Computed values

amorphous Si-N-H-C (27 at.% N, 21 at.% H and 9 at.% C, balance Si, 2.401 g/cc)
functional: r2SCAN+rVV10
remark: a learned potential made the glass
S_vib at T = 300 K: 1.30 k_B per atom
zero-point energy (ZPE): 129 meV atom⁻¹